Simulation summary

K2NaO4 (space group Ibam) by DFT-r2SCAN (remark: the magnetic order is undecided) → magnetic moment per formula unit 1.00 μB
Fe4STe3 (space group P4mm) by rev-vdW-DF2 (remark: other calculations of this phase find no net moment) → net moment per formula unit 4.28 μB
Mo2ZrTiO8 (molybdenum zirconium titanium oxide) (space group C222) by DFT (LDA) (remark: another spin order may be lower) → net moment 3.30 μB/formula unit
Sc2TiZn6 (space group P6/mmm) by PBEsol+SOC → total spin moment per formula unit 0.67 μB
ScLiSiAs (space group P4/nmm) by DFT-r2SCAN → net magnetic moment 0.00 μB/formula unit
VTe2 (space group P-3m1) by r²SCAN+D4 (remark: the magnetic order is undecided) → net moment 1.31 μB/formula unit
SrRu3O6 (strontium ruthenium oxide) (space group C2/m) by DFT-r2SCAN (remark: the magnetic order is undecided) → total magnetic moment 4.0 μB per formula unit
CdXe2Br2 (space group P-3m1) by r²SCAN+D4 → magnetic moment per formula unit 0.00 μB
Ti2SnO6 (titanium tin oxide) (space group P-31m) by B3LYP → total spin moment per formula unit 0.00 μB
NbGeSb (space group P4/nmm) by DFT-PBE → net moment 0.00 μB/formula unit
Ni2MnSb (nickel manganese antimonide) (space group P4/mmm) by DFT-PBEsol (remark: another spin order may be lower) → total magnetic moment per formula unit 3.91 μB
Ba2YOsO6 (barium yttrium osmium oxide) (space group Fm-3m) by DFT-r2SCAN (remark: not the ground state) → net magnetic moment 3.0 μB per formula unit